DFT results

When Bi7SbO4S8 (I4mm, no. 107) is calculated with r²SCAN+D3(BJ), the density is 7.378 g/cm3, the mean distance to the closest neighbouring atom is 2.467 Å, the length of lattice vector a is 5.558 Å, the lattice constant c is 27.76 Å, the average distance between Bi and its 4 nearest neighbours is 2.575 Å and the average distance between Sb and its 4 nearest neighbours is 2.196 Å.
When AgSbTe (P2/c, no. 13) is calculated with r²SCAN+rVV10, the density is 6.47 g/cm3, the cohesive energy is 2.83 eV/atom and the density of states at the Fermi level is 0.003 per eV per atom.
When P2TeSe2 (C2/m) is calculated with r²SCAN+rVV10, the density is 4.70 g/cm3, the energy above the convex hull of competing phases is 107 meV atom⁻¹ and the cohesive energy is 2.96 eV/atom.
We ran r²SCAN on Sc2FeRh (P4/mmm) and found that its density is 6.17 g/cm3.
We ran DFT-LDA on Zn8Ag3Sc (P3m1, no. 156) and found that its density is 8.54 g/cm3, its energy above the convex hull of competing phases is 34 meV atom⁻¹ and its density of states at the Fermi level is 0.38 per eV per atom.
We ran GGA-PBEsol on In3Pt2Gd3 (P-62m, no. 189) and found that its density is 10.85 g/cm3, its mean distance to the closest neighbouring atom is 2.960 Å, its length of lattice vector a is 7.644 Å, its lattice constant c is 3.647 Å and its average distance from the Gd site to its 4 nearest neighbors is 2.928 Å.
When TaGa2O5 (P21/c, no. 14) (no spin) is calculated with r²SCAN, the density is 7.08 g/cm3 and the cohesive energy is 5.91 eV/atom.
We ran r²SCAN+rVV10 on CuTeSeBr (P21/c) and found that its density is 5.46 g/cm3, its energy above the convex hull of competing phases is -23 meV atom⁻¹ and its cohesive energy is 2.97 eV/atom.
We ran r²SCAN on Be2PbSi2O7 (Pmn21, no. 31) and found that its density is 5.00 g/cm3, its energy above the convex hull of competing phases is -2 meV atom⁻¹ and its cohesive energy is 6.05 eV/atom.
We ran HSE on TiCs2Se3 (Cmcm, no. 63) and found that its density is 4.286 g/cm3, its mean distance to the closest neighbouring atom is 2.835 Å, its length of lattice vector a is 13.13 Å, its lattice parameter b is 9.461 Å, its lattice constant c is 6.871 Å and its average distance from the Ti site to its 5 nearest neighbors is 2.490 Å.
We ran r²SCAN on TiGe5 (I4/mcm, no. 140) and found that its density is 6.12 g/cm3, its energy above the convex hull of competing phases is 265 meV atom⁻¹, its cohesive energy is 3.97 eV/atom and its density of states at the Fermi level is 0.48 per eV per atom.
When K3OsNb2O9 (P4/mmm) is calculated with r²SCAN, the density is 5.68 g/cm3, the energy above the convex hull of competing phases is 13 meV atom⁻¹ and the cohesive energy is 5.60 eV/atom.
We ran r²SCAN on InPt2Cr (P4/mmm, no. 123) and found that its density is 14.22 g/cm3, its mean distance to the closest neighbouring atom is 2.813 Å, its length of lattice vector a is 4.123 Å, its lattice constant c is 3.828 Å and its average distance from the In site to its 12 nearest neighbors is 2.847 Å.
When AgAsF7 (Pnma, no. 62) is calculated with r²SCAN+rVV10, the density is 4.12 g/cm3, the energy above the convex hull of competing phases is -8 meV atom⁻¹ and the cohesive energy is 3.38 eV/atom.
When SnPdFe2 (P21/m, no. 11) is calculated with r²SCAN, the density is 8.84 g/cm3, the energy above the convex hull of competing phases is 109 meV atom⁻¹, the cohesive energy is 4.31 eV/atom and the density of states at the Fermi level is 0.50 per eV per atom.
We ran r²SCAN on Mn3Ta5 (P4/mmm, no. 123) and found that its density is 14.65 g/cm3, its energy above the convex hull of competing phases is 13 meV atom⁻¹, its cohesive energy is 6.27 eV/atom and its density of states at the Fermi level is 0.30 per eV per atom.